First-principles data

CeHoEr2N4 [P2/m] / DFT-r2SCAN / μ_tot (excl. Ho 4f and Er 4f moments) 0.57 μB per formula unit / magnetisation with the Ho and Er 4f moments removed 0.057 T / percentage spin polarization at EF, 4f moments of Ho and Er left out 70